With PET-OMat-S (machine-learned potential), we obtain for FeCoNi (Pnma) a conventional cell volume (12 atoms) of 127.7 Å³ and a volume per atom of 10.64 Å³.
Calculations on cubic MnCr$_{2}$V (#216) with r2SCAN+rVV10 (remark: doubtful) yield a volume of the conventional unit cell (Z = 4) of 206.5 Å³ and a volume per atom of 12.90 Å³.